DFT results

Calculations on the point defect P_{S} (site 3 of 5) in a sheet of Mo3S5Te (1 in every 15 substituted) with r2SCAN+D3(BJ) yield a computed largest energy gap near the Fermi level of 1.165 eV and a computed energy of the lowest unoccupied state relative to the highest occupied state of 0.274 eV. With r2SCAN+rVV10, we obtain for the neutral point defect V_{Al} in AlGa2Te3 (No. 12) a total magnetic moment difference (cell with one vacancy minus perfect cell) of 0.00 Bohr magnetons.